DFT results

Q: What does r²SCAN give for Zr2Si on F-terminated diamond(110)?
A: The interface energy is -3.03 J/m².